{"formula": "hexagonal Hg₂CaF₆", "sg": "#189", "xc": "r²SCAN+rVV10", "cell volume V (9 atoms) [Å³]": 111.1, "volume per atom [Å³]": 12.35}